Computed values

[PET-OMat-S (machine-learned potential)] ScMnGe in P31m, no. 157, v_Sc^0 center, 27-atom cell, from the pure elements: formation energy = 3.4 eV
[r2SCAN meta-GGA] Fe2AlGe in Fm-3m, no. 225, v_Fe^0 center, Fe-rich: formation energy = -0.2 eV
[r²SCAN+rVV10] antiperovskite Ba3SnO in Pm-3m, neutral Ba vacancy, Ba-rich: formation energy = 1.9 eV
[SevenNet-0 (machine-learned potential)] Zr2NiAu3Al2 in P3m1, no. 156, v_Zr^0 center (next to 6 Al, 7 Au and 1 Ni), 32-atom cell, from the pure elements: formation energy = 1.9 eV
[PET-OMat-S (machine-learned potential)] RuIr3 in Pm-3m, no. 221, v_Ru^0 center, 32-atom cell, Ru-rich: formation energy = 1.5 eV
[r²SCAN+rVV10] YbOCl in R-3m, no. 166, v_O^0 center, O-rich: formation energy = 2.9 eV
[r2SCAN meta-GGA] SrBi6V4O20 in P-1, no. 2, Va_Bi^0 center, site 2i at 0.2 0.71 0.67, Bi-rich: formation energy = 6.3 eV
[MACE-MPA-0 (machine-learned potential)] Ba2ZnN2 in I4/mmm, no. 139, Ba_i^0 center, 25-atom cell, from the pure elements: formation energy = 2.6 eV
[optB88-vdW] TaVN in P3m1, no. 156, N_i^0 center, 27-atom cell, from the pure elements (remark: doubtful: it includes the strain energy of another functional's geometry): formation energy = -1.4 eV
[r2SCAN meta-GGA] GeSi11 in Fmm2, neutral Si vacancy (site 5 of 8), 36-atom cell, Ge-rich: formation energy = 3.8 eV
[r2SCAN meta-GGA] Ag2V3TeS6 in Pm, no. 6, Va_S^0 center, site 2c at 0.67 0.33 0.35, S-rich (remark: ends as Te on S's site beside a vacancy of Te): formation energy = 1.8 eV
[HSE06 hybrid DFT] ordered Mg0.4Cd0.4Hg0.2Te in C2, no. 5, v_Te^0 center (next to 2 Cd and 2 Mg), 30-atom cell, from the pure elements (remark: doubtful: it includes the strain energy of another functional's geometry): formation energy = 3.2 eV